DFT results

- tetragonal Sr2MnPt4Ga3 (No. 115): DFT (r2SCAN) Vzz(Sr) 1.97 ×10²¹ V/m², EFG asymmetry parameter η at the Sr site 0.47, absolute value of eQV_zz/h at the strontium nucleus 14.5 MHz, max. NQR freq. (Sr) 2.38 MHz, Vzz(Mn) 1.67 ×10²¹ V/m², EFG asymmetry parameter η at the Mn site 0.00
- tetragonal BaMg4Zn4 (No. 137): DFT (r2SCAN) shear modulus of elasticity 11.1 GPa, Young's modulus 30.5 GPa, Poisson ratio (ν) 0.37, ρ 4.00 g cm⁻³, B 40.5 GPa
- orthorhombic NbRu7 (No. 42): DFT (r2SCAN) calculated band-gap energy 0.00 eV
- orthorhombic C4H3CuI2N2 (No. 19): r2SCAN+rVV10 electron effective mass 4.70 mₑ
- SrxCa1−xWO4 (x = 0.25) (No. 88), configurationally random alloy: hybrid DFT (HSE06) calculated band-gap energy (incl. SOC) 5.75 eV, calculated Eg bowing factor 0.03 eV
- Yb2Cu3(TeO3)4Cl4 (P-1): r2SCAN+U+rVV10 largest local spin moment inside an integration sphere 0.93 μB
- trigonal Ta3V8Au (No. 156), neutral Va_V defect (site 3 of 4), 36-atom cell, from the pure elements: PET-OMAD-S (machine-learned potential) formation energy E_f 2.37 eV
- hexagonal K2Be2PAs (No. 187): rSCAN atomic volume 21.7 Å^3/atom
- triclinic Cs5CBr4 (No. 2): DFT (r2SCAN) ρ 4.05 g cm⁻³, energy above the convex hull of competing phases 62 meV per atom, cohesive energy 3.20 eV/atom
- rhombohedral BaTiO3(11-20)/tetragonal BaTe2(112) interface, coincidence cell 2: r2SCAN+rVV10 work of separation (WoS) 0.958 J/m2, shortest interatomic distance across the interface 2.49 Å, interfacial dipole energy -0.175 eV
- cubic CuNi5Se8 (No. 216): DFT (r2SCAN) TC 249 K, magnetic transition temperature (MFA) 298 K, magnon bandwidth 369 meV
- double perovskite Sr2AlTaO6 (Fm-3m): ωB97X atomic volume 12.0 Å^3/atom
- rhombohedral LiCa3OsO6 (No. 167): MS2 longitudinal sound velocity 6.12 km/s, speed of sound (shear) 3.45 km/s, Debye temperature (ΘD) 498 K
- monoclinic Li3AtBr2 (No. 9): r2SCAN+rVV10 hole effective mass at 4 degrees from the crystallographic c direction 1.1 mₑ, m* of holes at 4° from the normal to (100) 19 mₑ
- monoclinic Cs2Al2O3F2 (No. 12): DFT (r2SCAN) Vzz(Al) 2.75 ×10²¹ V/m², EFG asymmetry parameter η at the Al site 0.03, absolute value of eQV_zz/h at the aluminum nucleus 9.74 MHz, max. NQR freq. (Al) 2.92 MHz, Vzz(F) 5.13 ×10²¹ V/m², EFG asymmetry parameter η at the F site 0.02
- amorphous Hf60Al20Zr14Si6 oxynitride with 49% N: r2SCAN+rVV10 (remark: a learned potential made the glass) electronic dielectric constant 5.48, ε_static 22.2